DFT results

Crystal & Symmetry & Case & Functional & Result \\
\hline
Zr2MoTc3 & P63/mmc & spin-orbit: if heavy & r2SCAN with the coupling to phonons & Sommerfeld coefficient γ in r2SCAN, with any correction for spin-orbit coupling 40.29 mJ/(mol K²) \\
CdHg$_{2}$Zn$_{2}$Te$_{5}$ & Imm2, no. 44 & - & r²SCAN & volume 32.6 Å³ per atom \\
Y$_{2}$Ni$_{2}$Zn$_{3}$ & C2/m, no. 12 & - & r²SCAN & absorption of a small sphere in water (400 to 700 nm) 17 μm²/μm³; absorption of a small sphere in water (700 to 1350 nm) 5.3 μm²/μm³ \\
Sc2S3 & C2/c & (010) surface, 21.7 Å film & WC & surface ionization energy 5.59 eV \\